First-principles data

According to r2SCAN meta-GGA, AuMg2Y (#63) has a dNN(Mg–Au) of 2.76 angstrom and a dNN(Y–Au) of 3.01 angstrom.
According to r2SCAN meta-GGA, TiMoN2 (P63/mmc) (+2.25% shear strain between [1-100] and [0001]) has a nearest-neighbor distance averaged over all atoms of 2.137 angstrom, a shortest N–neighbor distance in the first coordination shell of 2.132 angstrom and a maximum first-shell N–neighbour separation r_max of 2.194 angstrom.